Computed values

[r²SCAN] In2Ga2Sn [C2/m, no. 12]: cell volume V (Z = 2) = 237.5 Å³
[r²SCAN] Ge2Si5C [Pmm2]: cell volume V (Z = 1) = 144.1 Å³
[GFN1-xTB (tight binding)] Al5P2As2Sb [Imm2, no. 44]: cell volume V = 443.0 Å³, number of formula units Z = 2
[rVV10] TiMoSTe3 [Cm]: cell volume V (12 atoms) = 304.1 Å³
[r2SCAN+rVV10] SiAs2Se7 [P-1, no. 2]: cell volume V = 2261 Å³, number of atoms in the cell = 80
[r²SCAN] Sr4Ce3PaN8 [R-3m, no. 166]: cell volume V (hexagonal axes) = 825.1 Å³, number of formula units Z = 3
[HSE06] CaScS2 [R-3m, no. 166]: cell volume V (hexagonal axes, 12 atoms) = 237.5 Å³
[GFN1-xTB (tight binding)] NbTi3O8 [P2/m, no. 10]: cell volume V (12 atoms) = 113.5 Å³
[PBEsol] ordered Ge0.5Si0.5O2 [C2, no. 5]: cell volume V (24 atoms) = 400.3 Å³, volume per atom = 16.68 Å³
[PBEsol] MgSn2O3 [C2/m, no. 12]: cell volume V (Z = 4) = 403.8 Å³
[PET-MAD-S 1.6+D3(BJ) (machine-learned potential)] ordered Sc0.625In0.375N [Cmm2, no. 35]: cell volume V = 372.9 Å³, number of atoms in the cell = 32, volume per atom = 11.65 Å³
[SevenNet-0 (machine-learned potential)] Be3Zn3Se5Te [P3m1, no. 156]: cell volume V (Z = 1) = 257.4 Å³
[HSE06] CdAl4P4Se [R3m, no. 160]: cell volume V (hexagonal axes, 30 atoms) = 654.7 Å³
[r2SCAN+U] Rb4BiPu3O12 [P-1, no. 2]: cell volume V (Z = 2) = 667.6 Å³
[r2SCAN+rVV10] CaTe [F-43m]: cell volume V = 349.6 Å³, number of atoms in the cell = 8
[HSE06] In4PbS3 [I4/mmm]: cell volume V (Z = 2) = 385.7 Å³, volume per atom = 24.11 Å³